DFT results

Formula & Space group & System & Method & Median group velocity v$_g$ of the heat carriers in the most thermally resistive direction [km s⁻¹] & Median heat-carrier lifetime in the least thermally conductive direction [ps] \\
\hline
MnCr$_2$S$_4$ & C2/m & temperature: 300 K & DFT (r2SCAN) & 2.2 & 12 \\